First-principles data

Calculations on Ga2HgO4 [Fd-3m] (compare: mixture) with DFT (PBEsol) yield a volume in PBEsol of 11.75 Å³ per atom and a formation energy in PBEsol of -1.460 eV per atom.